Formula & Space group & Functional & Cell volume V [Å³] & Number of atoms in the cell \\
\hline
YLuTa2O8 & P2 & SevenNet-l3i5 (machine-learned potential) & 151.8 & 12 \\